{"formula": "Mg2GeO4", "sg": "Fd-3m, cubic", "case": "(110) facet, terminated by a half-occupied layer of MgO2 over MgGeO2, from the bulk band edges", "xc": "r²SCAN", "CBM depth below vacuum [eV]": 3.78}